Calculated properties

Calculations on NaEuO₂ (space group I4₁/amd) (U: 5, valence: 3) with r2SCAN+U, with Eu³⁺ and U = 5 eV yield an Eg (r2SCAN+U, 4f electrons included) of 2.15 eV.